DFT results

1. KRaVS4 in P21/m: r2SCAN+rVV10 me* 2.20 m_0